potassium tetrahydridozincate in Pnma, #62 | r2SCAN shifted to the HSE06 gap | refractive index at 589 nm for light polarized along a: 1.74 | refractive index n along [010] at λ = 589 nm: 1.74 | refractive index along the c axis at 589 nm: 1.73
La2VNiO6 in R-3, +1% biaxial strain in the (0001) plane | DFT-r2SCAN (remark: not the ground state) | cell volume per atom: 11.9 Å3/atom
RbFeCl3·2H2O in Pcca, #54 | r2SCAN+U | E_f: -1.36 eV atom⁻¹
Hf5Ru4Ag in P4/mmm, #123, 99Ru Mössbauer spectrum | DFT-r2SCAN | mean IS (vs. metallic Ru): -0.06 mm/s
Pnma SrSnO3(010) on Fm-3m CaS(100) | r2SCAN+rVV10 with HSE06 band edges | barrier height for holes going from SrSnO3 to CaS: -1.78 eV | barrier height for electrons going from CaS to SrSnO3: -1.60 eV
YScAsSe in R3m, #160 | DFT-r2SCAN | bare Drude plasma energy: 3.10 eV | minimum Drude plasma frequency over polarization directions: 1.51 eV | energy of the lowest-lying plasmon: 17.00 eV | onset of interband transitions: 0.81 eV | solar absorptivity of the opaque material: 64 % | luminous transmittance of a 10 nm thick film: 57 %
Mg2TaNi3Bi3 in Cc, #9 | r2SCAN shifted to the HSE06 gap + SOC | long-wavelength index of refraction: 5.24 | optical permittivity ε_opt: 27.4 | index of refraction at 589 nm: 4.19 | Δn (long-wavelength limit): 0.108 | optical anisotropy Δn (589 nm): 0.173 | threshold energy for direct absorption of 1 per micrometer: 0.59 eV
Tc2Fe4Ga2C in P4/mmm, #123 | DFT-r2SCAN | E_f: -0.03 eV atom⁻¹
BaCu(SeO3)2 in Pmn21 | DFT-r2SCAN | E_f: -1.43 eV atom⁻¹
Y4SiGeTe2 in Imma, #74, Imma chemical order, 62% hetero-pairs | PET-OMAD-S (machine-learned potential) | B_0: 60 GPa
SrGaB2O6 in R-3 | DFT-r2SCAN | min. optical phonon freq. at Γ (imag. as negative): 125.7 cm^-1
LuY3N4 in Cmmm, #65 | DFT-r2SCAN | B_0: 173 GPa